GdCo2B2 (I4/mmm) by DFT (r2SCAN) -> net magnetic moment μ 1.42 μB per atom [experiment: saturation moment per atom = 1.28 μB]
CaLaSi (#62) by DFT (r2SCAN) -> net magnetic moment μ 0.33 μB per atom